[PET-OMat-S (machine-learned potential)] tetragonal La₂PdCu [P4/mmm]: volume of the unit cell (4 atoms) = 98.75 Å³
[r2SCAN+U+rVV10] Fe9O10 [P-1]: volume of the unit cell (Z = 1) = 196.5 Å³, volume per atom = 10.34 Å³
[PBEsol] BaSrPt2Al3 [Cm]: volume of the unit cell = 316.1 Å³, number of formula units Z = 2
[MS-PBEl] tetragonal Mg₂SiSe₄ [I-42m]: volume of the unit cell (Z = 2) = 391.8 Å³
[HSE06] tetragonal Ba₄Hg [I4/m]: volume of the unit cell = 536.0 Å³, number of atoms in the cell = 10, volume per atom = 53.60 Å³
[AM05] tetragonal BaSrCl₄ [P4/mmm]: volume of the unit cell = 183.2 Å³, number of atoms in the cell = 6
[r²SCAN] hexagonal LiRu₇Rh₄ [P-6m2]: volume of the unit cell (Z = 1) = 162.5 Å³
[PBE+D3(BJ)] trigonal VSSe [P-3m1]: volume of the unit cell (6 atoms) = 107.6 Å³, volume per atom = 17.93 Å³
[PBEsol] tetragonal HfRu₂B₂ [I4/mmm]: volume of the unit cell = 118.5 Å³, number of formula units Z = 2, volume per atom = 11.85 Å³
[PBEsol] rhombohedral Mg₃CdGe₈ [R-3m]: volume of the unit cell (hexagonal axes, 36 atoms) = 758.4 Å³
[HISS] tetragonal Zr₂MoAu [P4/mmm]: volume of the unit cell = 76.58 Å³, number of formula units Z = 1, volume per atom = 19.14 Å³
[PBEsol] W3Mo [R-3m]: volume of the unit cell (hexagonal axes) = 187.6 Å³, number of formula units Z = 3, volume per atom = 15.64 Å³
[LDA] triclinic Cu₂HPS₄ [P1]: volume of the unit cell = 123.7 Å³, number of atoms in the cell = 8
[r2SCAN+rVV10] monoclinic Sn₂Nb₂O₇ [C2/c]: volume of the unit cell = 609.0 Å³, number of formula units Z = 4, volume per atom = 13.84 Å³
[SevenNet-0 (machine-learned potential)] tetragonal Sr₂CuCoO₆ [P4/mmm]: volume of the unit cell = 117.1 Å³, number of formula units Z = 1
[r2SCAN+rVV10] YPt2In [P63/mmc]: volume of the unit cell = 159.4 Å³, number of formula units Z = 2
[LDA] Ga-III: volume of the unit cell (2 atoms) = 34.31 Å³
[r²SCAN] Cr4Mn2CAs [P-3m1]: volume of the unit cell (Z = 1) = 90.26 Å³, volume per atom = 11.28 Å³
[PBE] normal spinel Mg₂TiO₄: volume of the unit cell (56 atoms) = 605.6 Å³
[r²SCAN] monoclinic Ba₈AgAu₂P [P2/m]: volume of the unit cell (Z = 1) = 589.3 Å³
[r²SCAN] tetragonal AgAl₈ [I4/mmm]: volume of the unit cell (18 atoms) = 290.2 Å³
[r²SCAN] B20 RuGe [P213]: volume of the unit cell (8 atoms) = 114.4 Å³
[r2SCAN+D3(BJ)-ATM+SOC] orthorhombic BaSrZnGe [Amm2]: volume of the unit cell = 254.8 Å³, number of formula units Z = 2
[HSE06] orthorhombic Ti₄NiPd [Cmmm]: volume of the unit cell (12 atoms) = 182.1 Å³